Calculated properties

Within HISS, TaWSi2As2 (P4mm, tetragonal) is found to have a theoretical E_g of 0.00 eV.
Y3Mg3CuZn2 (P-62m) was studied in r²SCAN, where its Y 4d projected DOS at the Fermi level (states/eV per Y atom) equals 1.56, its Cu 3d projected DOS at the Fermi level (states/eV per Cu atom) equals 0.058 and its Zn 3d projected DOS at the Fermi level (states/eV per Zn atom) equals 0.015.